DFT results

According to r2SCAN+U, CaCoO10Si4 (#130) (remark: the magnetic order is undecided) has a net magnetic moment of 3.00 μB/formula unit.
At the r2SCAN+rVV10 level, Rb2Ag3InTe4 (P42/mcm) shows a total spin moment of 0.00 μB/formula unit.
At the PBEsol level, cubic CoO (#225) (remark: not the ground state) shows a magnetic moment of 2.91 μB/formula unit.
At the r2SCAN level, NiY (#63) shows a net magnetic moment of 0.00 μB per formula unit.
At the r2SCAN level, CaP2Th (#166) shows a magnetic moment of 0.00 μB per formula unit.
At the r2SCAN+rVV10 level, BiS8Sb4 (#216) shows a net moment of 0.00 μB/formula unit.
According to r2SCAN+SOC, L12 Fe3Pt has a magnetic moment of 9.31 μB/formula unit.
According to PBEsol, Hf6MnAs2 (P-62m) (remark: doubtful; other calculations of this phase find no net moment) has a magnetic moment of 1.14 μB/formula unit.
At the r2SCAN level, Mn2NbNi9 (#123) (remark: the magnetic order is undecided) shows a total spin moment of 11.32 μB per formula unit.
According to r2SCAN, Ba2LaO6Os (#225) has a net magnetic moment of 0.00 μB per formula unit.
At the mBEEF level, CoIr2Mn (#123) shows a net moment m per formula unit of 4.59 μ_B.
At the r2SCAN level, kesterite Cu2Se4SiZn shows a magnetic moment of 0.00 μB per formula unit.
At the r2SCAN level, LiAg2VO4 (I-42m) shows a total spin moment per formula unit of 0.00 μB.
According to r2SCAN, AlKPt2 (#194) has a magnetic moment of 0.00 μB per formula unit.
At the r2SCAN+rVV10 level, AuBiLi2 (#63) shows a magnetic moment of 0.00 μB/formula unit.
At the r2SCAN level, CsPd12Ag3S2 (P-3) shows a total magnetic moment per formula unit of 0.00 μB.